According to PET-OMAD-S (machine-learned potential), InGaAlSb3 in P3m1 has a unit-cell volume of 367.9 Å³ and a number of atoms in the cell of 12.